DFT results

r2SCAN meta-GGA run on Co2 Hf1 Si2 (space group I4/mmm), neutral missing Hf atom, Hf-rich growth conditions finished: formation energy before relaxation = 4.15 eV, change in total magnetic moment = 0.0 μB
r2SCAN meta-GGA run on hcp yttrium, neutral monovacancy, Y-rich growth conditions finished: formation energy before relaxation = 2.28 eV, change in total magnetic moment = -1 μB